At the r2SCAN+U level, AgNiF₄ (#65) shows a unit cell volume (Z = 2) of 153.6 Å³.
At the r2SCAN level, Hg3Sb2 (Pn-3m) shows a unit cell volume of 318.4 Å³, a number of formula units Z of 2 and a volume per atom of 31.84 Å³.
According to r2SCAN+D3(BJ), LiBeSb (P63/mmc) has a unit cell volume (6 atoms) of 114.2 Å³.
According to r2SCAN+rVV10, Bi₂IrTe₅ (#147) has a unit cell volume (32 atoms) of 1065 Å³ and a volume per atom of 33.28 Å³.
According to HSE06, Ba2Mg4Bi3Sb (P3m1) has a unit cell volume of 337.0 Å³ and a number of formula units Z of 1.
At the r2SCAN level, YPdCuGe₂ (#119) shows a unit cell volume (Z = 2) of 174.6 Å³.
According to PET-OMat-S (machine-learned potential), NaLuTe₂ (#166) has a unit cell volume (hexagonal axes) of 374.2 Å³ and a number of atoms in the cell of 12.
According to r2SCAN, Hf₂TaNb₂C₅ (#12) has a unit cell volume (20 atoms) of 233.0 Å³ and a volume per atom of 11.65 Å³.
At the vdW-DF level, MgAlInS₄ (#16) shows a unit cell volume of 175.7 Å³, a number of atoms in the cell of 7 and a volume per atom of 25.10 Å³.
At the r2SCAN level, NaGdI₄ (#10) shows a unit cell volume (Z = 1) of 251.8 Å³.
At the PBE level, Zr2As3PS12 (Pm) shows a unit cell volume (18 atoms) of 507.1 Å³.
At the PBEsol level, Co₂AgCu₂ (#166) shows a unit cell volume (hexagonal axes) of 182.6 Å³ and a number of atoms in the cell of 15.